Computed values

With r2SCAN+rVV10, we obtain for Zr–Nb–Ge–Te–O glass (22.2 at.% Zr, 6.8 at.% Nb, 1.6 at.% Ge, 1.6 at.% Te and 67.8 at.% O) (remark: a learned potential made the glass) a phonon entropy at 300 K of 2.25 k_B per atom and a zero point energy EZP of 69.8 meV per atom.
Calculations on BaAu2As2 (C2/m) with r²SCAN yield an energy above the convex hull of 90 meV per atom, an E_coh per atom of 3.51 eV/atom, a total density of states (TDOS) at EF of 0.17 per eV per atom, an unenhanced Sommerfeld coefficient γ of 1.95 mJ/(mol K²), a volumetric mass density of 9.67 g/cc and a formation energy with SOC of -0.583 eV/atom.
Calculations on VCr2 (Cmcm) with r²SCAN yield an energy above the convex hull of 27 meV per atom, an E_coh per atom of 3.85 eV/atom, a total density of states (TDOS) at EF of 0.68 per eV per atom, an unenhanced Sommerfeld coefficient γ of 4.83 mJ/(mol K²) and a volumetric mass density of 6.70 g/cc.
Calculations on La8Rh13C6 (P1) with PET-OMat, harmonic, on a structure that the potential relaxed and DFT didn't yield an edge ratio ν_high/ν_low of the lowest-lying vibrational band gap predicted by an ML potential (1 for a gapless spectrum) of 1.12, a zero-point energy from a machine-learned potential of 39.3 meV per atom and a vibrational entropy at 298 K from a machine-learning potential of 964 J/(mol K).
Calculations on MgIrCoAl (110) (F-43m) (4.2 Å thick) with PBEsol+DMFT yield a Sommerfeld coefficient γ of 58.84 mJ/(mol K²).
Calculations on La2YAl2 (Immm) with r²SCAN yield an energy above the convex hull of 42 meV per atom, an E_coh per atom of 4.18 eV/atom, a total density of states (TDOS) at EF of 0.58 per eV per atom, an unenhanced Sommerfeld coefficient γ of 6.85 mJ/(mol K²) and a volumetric mass density of 4.91 g/cc.
With r²SCAN, we obtain for Sr4ZnSn (P-1) an energy above the convex hull of 65 meV per atom, an E_coh per atom of 2.36 eV/atom, a total density of states (TDOS) at EF of 0.34 per eV per atom, an unenhanced Sommerfeld coefficient γ of 4.80 mJ/(mol K²), a volumetric mass density of 3.71 g/cc and a formation energy with SOC of -0.379 eV/atom.
With r2SCAN, quasi-harmonic to first order, at constant pressure, with the electrons' part, if any, we obtain for Mg3Ta6O11 (P-3m1) a constant-pressure heat capacity Cp at 300 K computed with the r2SCAN functional of 388 J/(mol K).